First-principles data

1. Lu2MgSe4 in Fd-3m: r2SCAN+rVV10 and r2SCAN Fröhlich coupling constant α for electrons 1.25, polaron binding energy for electrons 36 meV, m*_pol (electron) 0.47 m₀, hole Fröhlich coupling constant 1.79, hole polaron binding energy 52 meV, hole polaron effective mass 1.3 m₀
2. Gd2Y2O4TeF2 in I4/mmm, gap: HSE06, wavelength: 193, period: 100, width: 30, height: 150: r2SCAN with the gap of HSE06, with independent particles index of refraction of the film at 193 nm 2.16, extinction coefficient k of the film at 193 nm 1.15
3. Sr3Ga3Ge2TaO14 in P321: r2SCAN meta-GGA unsigned quadrupole coupling constant (QCC) of Ga 24.3 MHz, position of the highest-frequency peak in the gallium NQR spectrum 12.1 MHz, EFG tensor eigenvalue V_zz for Ge -6.83 ×10²¹ V/m², quadrupole asymmetry parameter for germanium 0.00, unsigned quadrupole coupling constant (QCC) of Ge 32.4 MHz, position of the highest-frequency peak in the germanium NQR spectrum 5.40 MHz
4. CaAl2SiO6 in Cc, neutral Ca vacancy, Ca-rich growth conditions: r2SCAN meta-GGA defect formation energy (no ionic relaxation) 11.19 eV, change in net magnetic moment 2 Bohr magnetons
5. Sr4Hf3SnO12 in P-1, (100) surface, ending in 2 O over O and Sr2Hf2, from the bulk band edges: r2SCAN meta-GGA surface EA 1.48 eV
6. AgCdAsO4 in Pnma: r2SCAN meta-GGA K_0 96 GPa
7. Sr2YSbO6 in R-3, (10-14) surface, ending in O over O and Sr2YSbO2, from the bulk band edges: HSE06 hybrid DFT VBM depth below vacuum 7.25 eV
8. crystalline Ti3ScC4 on amorphous ZrO2 with 2 O/nm² between them: r2SCAN meta-GGA (remark: a learned potential made the glass; this method failed its lab check) effective metal work function 3.546 eV
9. Sr7Hf(BO3)6 in R-3: HSE06 hybrid DFT optical dielectric constant 2.87, optical refractive index 1.69, optical anisotropy Δn 0.021, sub-bandgap reflectance 0.066, electronic dipole polarizability 38.9 Å³ per formula unit
10. CsScS2 in R3m, Sb substituting for S (site 2 of 2), 1 in 14: DFT (PBEsol) calculated widest DOS gap near the Fermi level E_F 0.825 eV, calculated ε(lowest unoccupied) − ε(highest occupied) 0.000 eV
11. Fm-3m Ag(111) on Cmcm CsCuO(110): r2SCAN+rVV10 (remark: this method failed a lab check: work of separation) separation work 0.385 J m-2
12. Ag3VS4 in C2/c: r2SCAN meta-GGA mean Ag Bader volume 21.1 Å^3, mean V Bader volume 9.7 Å^3, mean S Bader volume 26.0 Å^3
13. Zn(HSeO3)2·2H2O in P21/c: r2SCAN+rVV10 elastic stiffness constant C44 29.4 GPa, elastic stiffness constant C55 11.8 GPa, elastic stiffness constant C66 24.9 GPa, elastic stiffness constant C15 -6.0 GPa, elastic stiffness constant C25 -8.1 GPa, elastic stiffness constant C35 -6.9 GPa
14. RbK3Na2Bi2 in P3m1: HSE06 hybrid DFT calculated smallest direct band-gap energy E_g,dir 0.41 eV, calculated E_g (with SOC) 0.00 eV
15. Mg2Hg in Pnma: r2SCAN meta-GGA interband imaginary permittivity ε″ at 0.5 eV 90, interband imaginary permittivity ε″ at 0.75 eV 62, interband imaginary permittivity ε″ at 1 eV 47, interband imaginary permittivity ε″ at 1.25 eV 41, interband imaginary permittivity ε″ at 1.5 eV 32, interband imaginary permittivity ε″ at 2 eV 24
16. LaPdCuSi2 in I-4m2: r2SCAN meta-GGA ρ_calc 6.84 g/cc, ΔE vs. competing phases 0 meV/atom, cohesive energy per atom 5.04 eV/atom, DOS at the Fermi level 0.36 per eV per atom